At the r²SCAN level, suolunite (Ca<sub>2</sub>Si<sub>2</sub>O<sub>5</sub>(OH)<sub>2</sub>·H<sub>2</sub>O) (No. 43) shows a Ca-site V<sub>zz</sub> of -2.75 ×10²¹ V/m², a η<sub>Q</sub>(Ca) of 0.30, a magnitude of the Ca quadrupole coupling constant of 2.71 MHz, a max. NQR freq. (Ca) of 0.576 MHz, a Si-site V<sub>zz</sub> of -3.81 ×10²¹ V/m² and a η<sub>Q</sub>(Si) of 0.73. At the r²SCAN level, tetragonal B<sub>2</sub>CS (No. 122) shows a B-site V<sub>zz</sub> of -2.20 ×10²¹ V/m², a η<sub>Q</sub>(B) of 0.54, a magnitude of the B quadrupole coupling constant of 2.16 MHz, a max. NQR freq. (B) of 1.13 MHz, a C-site V<sub>zz</sub> of 0.26 ×10²¹ V/m² and a η<sub>Q</sub>(C) of 0.00. According to r²SCAN+rVV10, monoclinic SbBO<sub>3</sub> (No. 9) has a Sb-site V<sub>zz</sub> of -31.2 ×10²¹ V/m², a η<sub>Q</sub>(Sb) of 0.07, a magnitude of the Sb quadrupole coupling constant of 409 MHz, a max. NQR freq. (Sb) of 123 MHz, a B-site V<sub>zz</sub> of 2.63 ×10²¹ V/m² and a η<sub>Q</sub>(B) of 0.03. According to r²SCAN, orthorhombic SrNiPu<sub>2</sub>N<sub>4</sub> (No. 63) has a Sr-site V<sub>zz</sub> of -4.73 ×10²¹ V/m², a η<sub>Q</sub>(Sr) of 0.34, a magnitude of the Sr quadrupole coupling constant of 34.9 MHz, a max. NQR freq. (Sr) of 5.76 MHz, a Ni-site V<sub>zz</sub> of 5.34 ×10²¹ V/m² and a η<sub>Q</sub>(Ni) of 0.45. According to r²SCAN, tetragonal DyBi<sub>2</sub>O<sub>4</sub>I (No. 123) has a Bi-site V<sub>zz</sub> of -20.8 ×10²¹ V/m², a η<sub>Q</sub>(Bi) of 0.00, a magnitude of the Bi quadrupole coupling constant of 213 MHz, a max. NQR freq. (Bi) of 35.4 MHz, an O-site V<sub>zz</sub> of 6.59 ×10²¹ V/m² and a η<sub>Q</sub>(O) of 0.82. According to r²SCAN, monoclinic Rb<sub>4</sub>P<sub>2</sub>S<sub>6</sub>·6H<sub>2</sub>O (No. 14) has a P-site V<sub>zz</sub> of -0.66 ×10²¹ V/m² and a η<sub>Q</sub>(P) of 0.08. At the r²SCAN level, BaMg2Au4Zn (R-3m) shows a Ba-site V<sub>zz</sub> of -6.29 ×10²¹ V/m², a η<sub>Q</sub>(Ba) of 0.00, a magnitude of the Ba quadrupole coupling constant of 35.9 MHz, a max. NQR freq. (Ba) of 17.9 MHz, a Mg-site V<sub>zz</sub> of 1.28 ×10²¹ V/m² and a η<sub>Q</sub>(Mg) of 0.00. According to r²SCAN+rVV10, monoclinic vanadium(IV) selenide (VSe<sub>2</sub>) (No. 12) has a V-site V<sub>zz</sub> of -2.40 ×10²¹ V/m², a η<sub>Q</sub>(V) of 0.51, a magnitude of the V quadrupole coupling constant of 3.02 MHz, a max. NQR freq. (V) of 0.629 MHz, a Se-site V<sub>zz</sub> of -9.33 ×10²¹ V/m² and a η<sub>Q</sub>(Se) of 0.17. At the r²SCAN level, orthorhombic Y<sub>2</sub>Co<sub>5</sub>Ge<sub>4</sub> (No. 69) shows an Y-site V<sub>zz</sub> of 2.24 ×10²¹ V/m², a η<sub>Q</sub>(Y) of 0.13, a Ge-site V<sub>zz</sub> of 12.2 ×10²¹ V/m², a η<sub>Q</sub>(Ge) of 0.70, a magnitude of the Ge quadrupole coupling constant of 57.7 MHz and a max. NQR freq. (Ge) of 9.23 MHz. At the r²SCAN level, Sc3CoAl3Sn2 (P-62m) shows a Sc-site V<sub>zz</sub> of -0.96 ×10²¹ V/m², a η<sub>Q</sub>(Sc) of 0.41, a magnitude of the Sc quadrupole coupling constant of 5.09 MHz, a max. NQR freq. (Sc) of 1.07 MHz, a Co-site V<sub>zz</sub> of 2.83 ×10²¹ V/m² and a η<sub>Q</sub>(Co) of 0.00. At the r²SCAN+rVV10 level, FrV5Te8 (C2/m) shows a Fr-site V<sub>zz</sub> of 18.8 ×10²¹ V/m² and a η<sub>Q</sub>(Fr) of 0.37. According to r²SCAN+rVV10, Nb2CS2 (R-3m) has a S-site V<sub>zz</sub> of -2.51 ×10²¹ V/m², a η<sub>Q</sub>(S) of 0.00, a magnitude of the S quadrupole coupling constant of 4.20 MHz and a max. NQR freq. (S) of 2.10 MHz. According to r²SCAN+rVV10, monoclinic ordered K<sub>0.5</sub>Na<sub>1.5</sub>ThTe<sub>3</sub> (No. 12) has a K-site V<sub>zz</sub> of 0.99 ×10²¹ V/m², a η<sub>Q</sub>(K) of 0.69, a magnitude of the K quadrupole coupling constant of 1.44 MHz, a max. NQR freq. (K) of 0.775 MHz, a Th-site V<sub>zz</sub> of -8.64 ×10²¹ V/m² and a η<sub>Q</sub>(Th) of 0.74. According to r²SCAN, orthorhombic Sc<sub>4</sub>InSe<sub>6</sub> (No. 63) has an In-site V<sub>zz</sub> of 9.64 ×10²¹ V/m², a η<sub>Q</sub>(In) of 0.19, a magnitude of the In quadrupole coupling constant of 180 MHz and a max. NQR freq. (In) of 29.9 MHz. At the r²SCAN level, tetragonal La<sub>2</sub>NiPdN (No. 123) shows a La-site V<sub>zz</sub> of -27.7 ×10²¹ V/m², a η<sub>Q</sub>(La) of 0.05, a magnitude of the La quadrupole coupling constant of 138 MHz, a max. NQR freq. (La) of 29.6 MHz, a Ni-site V<sub>zz</sub> of -5.13 ×10²¹ V/m² and a η<sub>Q</sub>(Ni) of 0.00. According to r²SCAN, cubic Sc<sub>3</sub>Rh<sub>4</sub>Ga<sub>8</sub> (No. 225) has a Sc-site V<sub>zz</sub> of 1.14 ×10²¹ V/m², a η<sub>Q</sub>(Sc) of 0.00, a magnitude of the Sc quadrupole coupling constant of 6.04 MHz and a max. NQR freq. (Sc) of 1.30 MHz. According to r²SCAN, tetragonal ScTi<sub>4</sub>Zn<sub>5</sub> (No. 123) has a Sc-site V<sub>zz</sub> of -1.19 ×10²¹ V/m², a η<sub>Q</sub>(Sc) of 0.50, a magnitude of the Sc quadrupole coupling constant of 6.34 MHz and a max. NQR freq. (Sc) of 1.32 MHz. According to r²SCAN+rVV10, orthorhombic Cs<sub>2</sub>LiTaSe<sub>4</sub> (No. 70) has a Se-site V<sub>zz</sub> of 1.21 ×10²¹ V/m² and a η<sub>Q</sub>(Se) of 0.88. According to r²SCAN, tetragonal CoNiZn<sub>2</sub> (No. 123) has a Co-site V<sub>zz</sub> of -0.10 ×10²¹ V/m², a η<sub>Q</sub>(Co) of 0.00, a magnitude of the Co quadrupole coupling constant of 1.06 MHz, a max. NQR freq. (Co) of 0.227 MHz, a Ni-site V<sub>zz</sub> of 2.06 ×10²¹ V/m² and a η<sub>Q</sub>(Ni) of 0.00. According to r²SCAN+rVV10, orthorhombic YSnBi (No. 63) has an Y-site V<sub>zz</sub> of -1.13 ×10²¹ V/m², a η<sub>Q</sub>(Y) of 0.38, a Sn-site V<sub>zz</sub> of -16.9 ×10²¹ V/m², a η<sub>Q</sub>(Sn) of 0.92, a Bi-site V<sub>zz</sub> of -59.6 ×10²¹ V/m² and a η<sub>Q</sub>(Bi) of 0.09. According to r²SCAN+rVV10, triclinic C<sub>12</sub>H<sub>8</sub>AgAsF<sub>6</sub>N<sub>4</sub>S (No. 2) has an Ag-site V<sub>zz</sub> of 16.9 ×10²¹ V/m², a η<sub>Q</sub>(Ag) of 0.70, an As-site V<sub>zz</sub> of 1.05 ×10²¹ V/m², a η<sub>Q</sub>(As) of 0.81, a magnitude of the As quadrupole coupling constant of 7.86 MHz and a max. NQR freq. (As) of 4.34 MHz. According to r²SCAN+rVV10, hexagonal titanium(IV) telluride (TiTe<sub>2</sub>) (No. 186) has a Ti-site V<sub>zz</sub> of -2.95 ×10²¹ V/m², a η<sub>Q</sub>(Ti) of 0.00, a magnitude of the Ti quadrupole coupling constant of 17.6 MHz and a max. NQR freq. (Ti) of 3.78 MHz. According to r²SCAN, rhombohedral CaNi<sub>2</sub>RhGa<sub>4</sub> (No. 166) has a Ca-site V<sub>zz</sub> of 0.42 ×10²¹ V/m², a η<sub>Q</sub>(Ca) of 0.00, a magnitude of the Ca quadrupole coupling constant of 0.413 MHz, a max. NQR freq. (Ca) of 0.089 MHz, a Ni-site V<sub>zz</sub> of -0.74 ×10²¹ V/m² and a η<sub>Q</sub>(Ni) of 0.00. According to r²SCAN+rVV10, rhombohedral Y<sub>2</sub>IrTe (No. 160) has a Te-site V<sub>zz</sub> of 16.3 ×10²¹ V/m² and a η<sub>Q</sub>(Te) of 0.00.